| Formula | Space group | Theory | Specific heat capacity at room temperature [J/(g K)] | Electronic contribution to the heat capacity [J/(mol K)] |
|---|---|---|---|---|
| W3Ta | Immm | r2SCAN | 0.132 | 1.2 |
| TaTiC2 | P4/mmm | r2SCAN | 0.289 | 0.8 |